formula & symmetry & system & functional & remark & result & observed \\
\hline
Ta(110)/MoS$_{2}$ monolayer junction & - & - & r2SCAN+rVV10 with HSE06 band edges & the sheet didn't stay whole; this method failed a lab check: a barrier's change between two contacts, against spectra & n-type Schottky barrier 0.889 eV; p-type Schottky barrier 1.189 eV & - \\
Mg$_{6}$In$_{5}$ & Cmmm, No. 65 & - & r²SCAN & - & elastic tensor component C$_{44}$ 15.4 GPa; elastic tensor component C$_{55}$ 11.8 GPa; elastic tensor component C$_{66}$ 17.5 GPa & - \\
PoSe$_{2}$ & P$\bar{3}$m1, No. 164 & temperature: 300 & Boltzmann equation in r2SCAN+rVV10 & - & lattice thermal conductivity (κ$_{xx}$ + κ$_{yy}$ + κ$_{zz}$)/3 at 300 K (r2SCAN, BTE) 4.71 W/mK; lowest directional κ$_{L}$ at 300 K (r2SCAN, phonon BTE) 1.53 W/mK; κ$_{ph}$ anisotropy ratio (max/min, 300 K, r2SCAN-BTE) 4.11; average phonon linewidth-to-frequency ratio at 300 K from the Boltzmann transport equation with r2SCAN 2.34 %; fractional contribution of intermode tunnelling to κ$_{ph}$ at T = 300 K from the phonon Boltzmann equation in r2SCAN 1.62 % & - \\
CuAu$_{2}$Zn & I$\bar{4}$m2, No. 119 & - & r²SCAN & - & electron occupation of the 3d subshell per copper atom 9.8; centre of gravity of the occupied Cu 3d states with respect to the Fermi energy -2.65 eV; electron occupation of the 5d subshell per gold atom 9.8; centre of gravity of the occupied Au 5d states with respect to the Fermi energy -4.96 eV; electron occupation of the 3d subshell per zinc atom 10; centre of gravity of the occupied Zn 3d states with respect to the Fermi energy -7.76 eV & - \\
TlAgMnBr$_{6}$ & P312, No. 149 & - & r2SCAN+U+rVV10 & - & magnitude of m$_{s}$(Mn) with SOC 4.54 μ_B & - \\
Mn7InN2 & P4/mmm & (001) surface & r²SCAN & - & γ$_{surf}$ 1.08 J/m^2 & - \\
CuTa2O6 & C2/m & - & HSE & - & theoretical min. direct gap 3.79 eV; theoretical SOC-corrected band gap 3.71 eV & CuTa2O6 (phase not stated): band gap = 2.4 eV \\
GaNbO4 & P2/c & - & r²SCAN & - & valence-band hole effective mass at an angle of 29° to c 2.2 m₀; hole effective mass m$_{h}$* at 29° from the (100) normal 2.4 m₀; effective mass of holes in the b direction 4.0 m₀ & - \\
YAgAl4Ge2 & R-3m & - & SevenNet-0 (machine-learned potential) & - & volume per atom 20.3 Å3/atom & - \\
CuMg2GaS4 & I-42m & (001) surface, ending in half a plane of Mg over 2 S, from the bulk band edges & r²SCAN & - & valence band maximum below the vacuum level 6.56 eV & - \\
lead titanium oxide (PbTiO$_{3}$) & Cc, No. 9 & - & r²SCAN & - & energy separation between the two highest valence bands 0.00 eV & - \\
Ba$_{2}$OHI & - & (100) film, about 12 Å thick (on the ordered crystal's own axes), with Pb for the outermost Ba & TASK & - & valence band maximum below the vacuum level 4.79 eV & - \\
ordered In$_{0.6}$Ga$_{0.4}$As$_{0.4}$Sb$_{0.6}$ & R3m, No. 160 & - & HSE & - & formation energy -0.28 eV atom⁻¹ & - \\
Sc5CoAg4 & P4/mmm & (110) surface, 9.2 Å film & r2SCAN+rVV10 & - & γ$_{surf}$ 1.49 J/m^2 & - \\
Cs$_{2}$LiCrH$_{6}$ & P$\bar{3}$m1, No. 164 & spins alternating (10-11) planes & GGA-PBEsol & - & highest spin magnetic moment among all atomic sites 2.859 μ_B; energy difference ΔE relative to the ferromagnetically initialised solution -0.62 meV per Cr atom & - \\
Ti$_{2}$TcO$_{6}$ & Pnnm, No. 58 & - & r²SCAN & - & crystal density 5.02 g/cc; energy relative to competing phases 12 meV atom⁻¹; cohesive energy 6.39 eV atom⁻¹ & - \\
ScCuSn & P6$_{3}$mc, No. 186 & - & PET-MAD-S 1.6 (machine-learned potential) & - & formation energy -0.59 eV atom⁻¹ & - \\
NiRuF6 & R-3 & - & HSE & - & theoretical min. direct gap 2.47 eV & - \\
Mg$_{2}$AgGaTe$_{4}$ & I$\bar{4}$2m, No. 121 & +1.5% uniaxial strain along [001] & r2SCAN+SOC & - & strain energy 0.577 meV atom⁻¹; uniaxial stress (tension positive) 0.392 GPa & - \\
Fr$_{2}$AuO$_{2}$ & I4/mmm, No. 139 & - & r2SCAN+rVV10 & - & gold site moment 0.21 μ_B; oxygen site moment 0.34 μ_B & - \\
YGa3 & P63/mmc & - & r²SCAN & - & σ$_{abs}$/V for a small spherical nanoparticle in water at λ = 400–700 nm 9.4 μm²/μm³; σ$_{abs}$/V for a small spherical nanoparticle in water at λ = 700–1350 nm 2.9 μm²/μm³ & - \\
NiPtAg$_{2}$O$_{4}$ & P2/m, No. 10 & - & BEEF-vdW & - & lowest optical phonon frequency at Γ (imaginary shown as negative) 20.53 1/cm & - \\
TaAgInSn & Pmmm & - & r²SCAN & - & formation energy 0.28 eV atom⁻¹ & - \\
BaTiCuAs$_{2}$ & I$\bar{4}$m2, No. 119 & - & r²SCAN & metallic, and in good metals electrons carry most of the heat & K/G 1.86; longitudinal sound velocity 4.25 km s⁻¹; speed of sound (transverse waves) 2.38 km s⁻¹; average sound velocity 2.64 km s⁻¹; characteristic Debye temperature Θ 279 K; κ$_{L}$,min 0.63 W/mK & - \\
CsHgAlF$_{6}$ & Imma, No. 74 & - & r²SCAN & - & elastic tensor component C$_{44}$ 27.0 GPa; elastic tensor component C$_{55}$ 13.5 GPa; elastic tensor component C$_{66}$ 18.9 GPa & - \\
MnInCr$_{4}$S$_{8}$ & F$\bar{4}$3m, No. 216 & - & r²SCAN & - & formation energy -1.02 eV atom⁻¹ & - \\
CaFeAl$_{3}$ & Pm$\bar{3}$m, No. 221 & - & r²SCAN & - & real part of the dielectric constant at a wavelength of 633 nm 16; imaginary relative permittivity (2nk) at 633 nm 14 & - \\
Pnma ZrPtGe(100) on P42/nmc HfO2(001) & - & - & r2SCAN+rVV10 with HSE06 band edges & this method failed a lab check: a barrier's change between two metals on one substrate & n-type Schottky barrier 1.21 eV; p-type Schottky barrier 5.09 eV & - \\
In$_{2}$GeSe & I$\bar{4}$2d, No. 122 & - & HSE & - & theoretical band-gap energy 0.42 eV & - \\
Y$_{2}$MgIr$_{5}$B$_{2}$ & P4/mbm, No. 127 & - & r²SCAN & - & imaginary part of the interband dielectric function at 0.5 eV 21; imaginary part of the interband dielectric function at 0.75 eV 15; imaginary part of the interband dielectric function at 1 eV 16; imaginary part of the interband dielectric function at 1.25 eV 18; imaginary part of the interband dielectric function at 1.5 eV 21; imaginary part of the interband dielectric function at 2 eV 22 & - \\
β-Ga2O3 & C2/m & Ge on Ga's site next to a vacancy of Ga & HSE & - & net spin magnetic moment m$_{s}$ at defect charge 0 2 μ_B; net spin magnetic moment m$_{s}$ at defect charge -2 0 μ_B & - \\
AgAu2Zn2 & C2/m & - & r²SCAN & - & formation energy -0.17 eV atom⁻¹ & - \\